Calculated properties

Ca<sub>2</sub>Mg<sub>5</sub>N<sub>2</sub>P<sub>3</sub> (space group I4/mmm, No. 139)
functional: r2SCAN meta-GGA
ΔE<sub>hull</sub>: 98 meV/atom
cohesion energy: 3.70 eV per atom
electronic density of states at the Fermi level N(E<sub>F</sub>): 0.34 per eV per atom
bare Sommerfeld coefficient: 9.7 mJ/(mol K²)
crystal density: 2.67 g cm⁻³

Ta2MoRh (space group P4/mmm)
functional: r2SCAN meta-GGA
ΔE<sub>hull</sub>: 25 meV/atom
cohesion energy: 7.11 eV per atom
electronic density of states at the Fermi level N(E<sub>F</sub>): 0.64 per eV per atom
bare Sommerfeld coefficient: 6.00 mJ/(mol K²)
crystal density: 14.31 g cm⁻³
formation energy with SOC: -0.375 eV per atom

Mg<sub>3</sub>MoPd<sub>12</sub> (space group P4/mmm, No. 123)
functional: r2SCAN meta-GGA
ΔE<sub>hull</sub>: 13 meV/atom
cohesion energy: 4.12 eV per atom
electronic density of states at the Fermi level N(E<sub>F</sub>): 0.74 per eV per atom
bare Sommerfeld coefficient: 27.7 mJ/(mol K²)
crystal density: 9.94 g cm⁻³

CoRuS2 (space group P-4m2)
functional: r2SCAN+rVV10
ΔE<sub>hull</sub>: 189 meV/atom
cohesion energy: 4.83 eV per atom
electronic density of states at the Fermi level N(E<sub>F</sub>): 0.33 per eV per atom
bare Sommerfeld coefficient: 3.12 mJ/(mol K²)
crystal density: 5.54 g cm⁻³

HPaSe (space group P-6m2, No. 187)
functional: r2SCAN meta-GGA
ΔE<sub>hull</sub>: 0.0 meV/atom
cohesion energy: 4.89 eV per atom
electronic density of states at the Fermi level N(E<sub>F</sub>): 0.24 per eV per atom
bare Sommerfeld coefficient: 1.71 mJ/(mol K²)
crystal density: 9.71 g cm⁻³
formation energy with SOC: -1.137 eV per atom

Bi<sub>2</sub>K<sub>2</sub>SrZn (space group Pmc2<sub>1</sub>, No. 26)
functional: r2SCAN+rVV10
ΔE<sub>hull</sub>: 8 meV/atom
cohesion energy: 2.39 eV per atom
electronic density of states at the Fermi level N(E<sub>F</sub>): 0.004 per eV per atom
bare Sommerfeld coefficient: 0.054 mJ/(mol K²)
crystal density: 5.38 g cm⁻³
formation energy with SOC: -0.612 eV per atom

Co<sub>2</sub>Eu<sub>3</sub>In<sub>15</sub> (space group P4/mbm, No. 127)
functional: r2SCAN meta-GGA
ΔE<sub>hull</sub>: 3 meV/atom
cohesion energy: 2.90 eV per atom
electronic density of states at the Fermi level N(E<sub>F</sub>): 0.43 per eV per atom
bare Sommerfeld coefficient: 20.4 mJ/(mol K²)
crystal density: 8.01 g cm⁻³

CsCo2MnBr8 (space group R-3)
functional: r2SCAN+U+rVV10
ΔE<sub>hull</sub>: 82 meV/atom
electronic density of states at the Fermi level N(E<sub>F</sub>): 0.58 per eV per atom
bare Sommerfeld coefficient: 16.4 mJ/(mol K²)
crystal density: 4.42 g cm⁻³

Y2Ni5P3 (space group Cmc21)
functional: r2SCAN meta-GGA
ΔE<sub>hull</sub>: 77 meV/atom
cohesion energy: 5.10 eV per atom
electronic density of states at the Fermi level N(E<sub>F</sub>): 0.48 per eV per atom
bare Sommerfeld coefficient: 11.4 mJ/(mol K²)
crystal density: 6.49 g cm⁻³

SnSbSe4 (space group P2/m)
functional: r2SCAN+rVV10
ΔE<sub>hull</sub>: 38 meV/atom
cohesion energy: 3.15 eV per atom
electronic density of states at the Fermi level N(E<sub>F</sub>): 0.36 per eV per atom
bare Sommerfeld coefficient: 5.10 mJ/(mol K²)
crystal density: 5.78 g cm⁻³
formation energy with SOC: -0.299 eV per atom

AlRh<sub>3</sub>Sc<sub>4</sub> (space group P4/mmm, No. 123)
functional: r2SCAN meta-GGA
ΔE<sub>hull</sub>: 58 meV/atom
cohesion energy: 5.38 eV per atom
electronic density of states at the Fermi level N(E<sub>F</sub>): 0.48 per eV per atom
bare Sommerfeld coefficient: 9.12 mJ/(mol K²)
crystal density: 6.20 g cm⁻³

B<sub>4</sub>W<sub>2</sub>Zr (space group Immm, No. 71)
functional: r2SCAN meta-GGA
ΔE<sub>hull</sub>: 55 meV/atom
cohesion energy: 7.24 eV per atom
electronic density of states at the Fermi level N(E<sub>F</sub>): 0.28 per eV per atom
bare Sommerfeld coefficient: 4.62 mJ/(mol K²)
crystal density: 11.63 g cm⁻³
formation energy with SOC: -0.605 eV per atom

CrGaO<sub>8</sub>Pt<sub>2</sub> (space group Cmmm, No. 65)
functional: r2SCAN meta-GGA
ΔE<sub>hull</sub>: 25 meV/atom
cohesion energy: 4.65 eV per atom
electronic density of states at the Fermi level N(E<sub>F</sub>): 0.30 per eV per atom
bare Sommerfeld coefficient: 8.4 mJ/(mol K²)
crystal density: 8.63 g cm⁻³
formation energy with SOC: -1.298 eV per atom

Ag<sub>3</sub>La<sub>4</sub>Ru<sub>2</sub> (space group C2/c, No. 15)
functional: r2SCAN meta-GGA
ΔE<sub>hull</sub>: 85 meV/atom
cohesion energy: 4.30 eV per atom
electronic density of states at the Fermi level N(E<sub>F</sub>): 0.78 per eV per atom
bare Sommerfeld coefficient: 16.56 mJ/(mol K²)
crystal density: 7.58 g cm⁻³

CoRuY<sub>2</sub> (space group Fm-3m, No. 225)
functional: r2SCAN meta-GGA
ΔE<sub>hull</sub>: 69 meV/atom
cohesion energy: 5.01 eV per atom
electronic density of states at the Fermi level N(E<sub>F</sub>): 0.58 per eV per atom
bare Sommerfeld coefficient: 5.48 mJ/(mol K²)
crystal density: 7.12 g cm⁻³

Ga<sub>5</sub>Ir<sub>4</sub>Rh (space group P4/mmm, No. 123)
functional: r2SCAN meta-GGA
ΔE<sub>hull</sub>: 7 meV/atom
cohesion energy: 5.31 eV per atom
electronic density of states at the Fermi level N(E<sub>F</sub>): 0.26 per eV per atom
bare Sommerfeld coefficient: 6.1 mJ/(mol K²)
crystal density: 14.7 g cm⁻³
formation energy with SOC: -0.470 eV per atom